First-principles data

r²SCAN gives TiIr2Be (Fm-3m) a solar energy absorption of an opaque layer of 45 %, a luminous transmittance T_lum for a 10 nm thin film of 13 % and a mean ε2 over 800–2500 nm (interband only, no Drude term) of 19.